crystal & symmetry & method & result & experiment \\
\hline
Ce5Nb2O12 & C2/m & r2SCAN+U & distance to the convex hull 14 meV per atom; density ρ 6.21 g/cc & - \\
orthorhombic MoO$_{4}$U & Cmmm, No. 65 & r2SCAN+U & distance to the convex hull 18 meV per atom; density ρ 8.14 g/cc & - \\
trigonal CdF$_{6}$Pb & P$\bar{3}$1c, No. 163 & r2SCAN meta-GGA & distance to the convex hull 0.0 meV per atom; cohesion energy 3.39 eV per atom; density ρ 5.81 g/cc; formation energy per atom including spin-orbit coupling -2.204 eV per atom & - \\
monoclinic FeMg$_{2}$O$_{6}$Sb & P2$_{1}$/m, No. 11 & r2SCAN+U & distance to the convex hull 87 meV per atom; density ρ 5.17 g/cc; formation energy per atom including spin-orbit coupling -2.187 eV per atom & - \\
orthorhombic F$_{2}$O$_{2}$Sn$_{3}$ & Pnma, No. 62 & r2SCAN+rVV10 & distance to the convex hull 84 meV per atom; cohesion energy 4.35 eV per atom; density ρ 5.07 g/cc; formation energy per atom including spin-orbit coupling -1.790 eV per atom & - \\
trigonal Hf$_{2}$SSe$_{3}$ & P$\bar{3}$m1, No. 164 & r2SCAN+rVV10 & distance to the convex hull 3 meV per atom; cohesion energy 5.70 eV per atom; density ρ 7.05 g/cc; formation energy per atom including spin-orbit coupling -1.605 eV per atom & - \\
BaAg6O4 & Pnna & r2SCAN meta-GGA & distance to the convex hull 0.0 meV per atom; cohesion energy 3.47 eV per atom; density ρ 7.30 g/cc & - \\
rhombohedral Np$_{3}$O$_{12}$Rb$_{2}$Zr & R$\bar{3}$m, No. 166 & r2SCAN+U & distance to the convex hull 44 meV per atom; density ρ 5.92 g/cc & - \\
scheelite-type BiLiMo$_{2}$O$_{8}$ & I$\bar{4}$, No. 82 & r2SCAN meta-GGA & distance to the convex hull 9 meV per atom; cohesion energy 5.18 eV per atom; density ρ 5.81 g/cc; formation energy per atom including spin-orbit coupling -1.976 eV per atom & - \\
tetragonal Br$_{2}$FInV & P4/mmm, No. 123 & r2SCAN+U & distance to the convex hull 96 meV per atom; density ρ 4.81 g/cc & - \\
rhombohedral Ce$_{3}$Li$_{4}$Se$_{8}$ & R$\bar{3}$m, No. 166 & r2SCAN+rVV10 & distance to the convex hull 124 meV per atom; cohesion energy 4.33 eV per atom; density ρ 4.55 g/cc & - \\
tetragonal CsF$_{7}$K$_{2}$Mg$_{2}$ & I4/mmm, No. 139 & r2SCAN meta-GGA & distance to the convex hull 42 meV per atom; cohesion energy 4.41 eV per atom; density ρ 3.65 g/cc & - \\
tetragonal B$_{2}$H$_{6}$MgO$_{7}$ & P4$_{2}$/n, No. 86 & r2SCAN meta-GGA & distance to the convex hull 0.0 meV per atom; cohesion energy 4.81 eV per atom; density ρ 2.32 g/cc & B2H6MgO7 (tetragonal, P42): density = 2.28 g/cm³ \\
trigonal Cl$_{9}$Cs$_{3}$Pb$_{2}$Sn & P$\bar{3}$m1, No. 164 & r2SCAN+rVV10 & distance to the convex hull 28 meV per atom; cohesion energy 3.36 eV per atom; density ρ 3.96 g/cc; formation energy per atom including spin-orbit coupling -1.730 eV per atom & - \\
triclinic Cu(AsF$_{6}$)$_{2}$ (copper(II) hexafluoroarsenate) & P$\bar{1}$, No. 2 & r2SCAN+U+rVV10 & distance to the convex hull 0.0 meV per atom; density ρ 4.19 g/cc & - \\
C12H14Br2N2Zn & C2/c & r2SCAN+rVV10 & distance to the convex hull 133 meV per atom; cohesion energy 4.68 eV per atom; density ρ 2.02 g/cc & - \\
orthorhombic H$_{2}$O$_{5}$Pa$_{2}$ & Cmmm, No. 65 & r2SCAN meta-GGA & distance to the convex hull 75 meV per atom; cohesion energy 6.43 eV per atom; density ρ 6.91 g/cc; formation energy per atom including spin-orbit coupling -2.940 eV per atom & - \\
cubic GeLiOsTa & F$\bar{4}$3m, No. 216 & r2SCAN meta-GGA & distance to the convex hull 0.0 meV per atom; cohesion energy 5.78 eV per atom; density ρ 13.11 g/cc; formation energy per atom including spin-orbit coupling -0.390 eV per atom & - \\
orthorhombic As$_{2}$Fr$_{2}$Ga$_{2}$O$_{7}$ & Imm2, No. 44 & r2SCAN meta-GGA & distance to the convex hull 0.0 meV per atom; density ρ 5.39 g/cc; formation energy per atom including spin-orbit coupling -1.818 eV per atom & - \\
Rb2NaCeAt6 & Fm-3m & r2SCAN+rVV10 & distance to the convex hull 87 meV per atom; density ρ 5.31 g/cc & - \\
Ac2InCrS6 & P21/c & r2SCAN meta-GGA & distance to the convex hull 14 meV per atom; cohesion energy 4.79 eV per atom; density ρ 5.84 g/cc; formation energy per atom including spin-orbit coupling -1.718 eV per atom & - \\
hexagonal As$_{2}$Cs$_{3}$CuNa$_{2}$ & P6$_{3}$/mmc, No. 194 & r2SCAN+rVV10 & distance to the convex hull 41 meV per atom; cohesion energy 2.30 eV per atom; density ρ 4.02 g/cc & - \\
tetragonal Na$_{2}$O$_{7}$RaU$_{2}$ & I4/mmm, No. 139 & r2SCAN+U & distance to the convex hull 3 meV per atom; density ρ 7.42 g/cc & - \\
monoclinic Cl$_{3}$GaH$_{6}$N$_{2}$ & C2/m, No. 12 & r2SCAN+rVV10 & distance to the convex hull 19 meV per atom; cohesion energy 3.38 eV per atom; density ρ 2.37 g/cc & - \\
TlTaSe3 & Pnma & r2SCAN+rVV10 & distance to the convex hull 0.0 meV per atom; cohesion energy 4.52 eV per atom; density ρ 8.05 g/cc; formation energy per atom including spin-orbit coupling -0.734 eV per atom & - \\
monoclinic Fe$_{2}$I$_{8}$RbTl & C2/m, No. 12 & r2SCAN+U+rVV10 & distance to the convex hull 101 meV per atom; density ρ 4.55 g/cc; formation energy per atom including spin-orbit coupling -0.517 eV per atom & - \\
tetragonal Co$_{2}$F$_{6}$Ni & P4$_{2}$/mnm, No. 136 & r2SCAN+U & distance to the convex hull 0.0 meV per atom; density ρ 4.66 g/cc & - \\
monoclinic MgMo$_{2}$O$_{7}$ (magnesium dimolybdate) & P2$_{1}$, No. 4 & r2SCAN meta-GGA & distance to the convex hull 100 meV per atom; cohesion energy 5.51 eV per atom; density ρ 3.43 g/cc & - \\
cubic Cl$_{6}$MnRb$_{2}$ & Fm$\bar{3}$m, No. 225 & r2SCAN+U+rVV10 & distance to the convex hull 0.0 meV per atom; density ρ 3.14 g/cc & - \\
rhombohedral F$_{6}$GeRa & R$\bar{3}$, No. 148 & r2SCAN meta-GGA & distance to the convex hull 0.0 meV per atom; cohesion energy 4.68 eV per atom; density ρ 5.94 g/cc; formation energy per atom including spin-orbit coupling -3.348 eV per atom & - \\
monoclinic As$_{4}$Ca$_{2}$NpTh & P2/m, No. 10 & r2SCAN+rVV10 & distance to the convex hull 11 meV per atom; cohesion energy 4.95 eV per atom; density ρ 6.64 g/cc; formation energy per atom including spin-orbit coupling -1.459 eV per atom & - \\
monoclinic CeCsSe$_{4}$Sn & P2$_{1}$/m, No. 11 & r2SCAN+rVV10 & distance to the convex hull 7 meV per atom; cohesion energy 4.14 eV per atom; density ρ 5.05 g/cc; formation energy per atom including spin-orbit coupling -1.361 eV per atom & - \\